AlMnLa₂O₆ (P4/mmm, No. 123) | MACE-MPA-0 (machine-learned potential) | unit cell volume 116.6 Å³ | number of atoms in the cell 10 | volume per atom 11.66 Å³
Fe3Ni4Al (I4/mmm) | r2SCAN | volume of the unit cell (16 atoms) 182.3 Å³
BiLaSb (Cmce, No. 64) | r2SCAN+rVV10 | unit cell volume (24 atoms) 766.8 Å³
CuIrC₄ (Cmmm, No. 65) | r2SCAN | unit cell volume (12 atoms) 130.0 Å³
Rh₆AlFeCu₆O₁₅ (P3m1, No. 156) | r2SCAN+U | unit cell volume (Z = 1) 332.6 Å³
Sn₃Sr₂BaO₉ (P-3m1, No. 164) | PBE | unit cell volume (15 atoms) 217.2 Å³ | volume per atom 14.48 Å³
Sn₄SSe₂Te (R3m, No. 160) | PET-MAD-S 1.6 (machine-learned potential) | volume of the conventional unit cell (hexagonal axes) 682.3 Å³ | number of formula units Z 3 | volume per atom 28.43 Å³
ZnBa₂SeO₆ (Fm-3m, No. 225) | r2SCAN | unit cell volume (40 atoms) 507.3 Å³
Zn₃PtCa (Cmcm, No. 63) | r2SCAN | unit cell volume (Z = 4) 371.4 Å³
SiPdGe (P31m, No. 157) | PET-OMAD-S (machine-learned potential) | unit-cell volume (Z = 3) 144.4 Å³ | volume per atom 16.05 Å³
rubidium aluminate (Fd-3m, No. 227) | PBEsol | volume of the unit cell (Z = 8) 520.5 Å³
WO2 (Pbcn) | vdW-DF | unit cell volume (12 atoms) 137.0 Å³ | volume per atom 11.42 Å³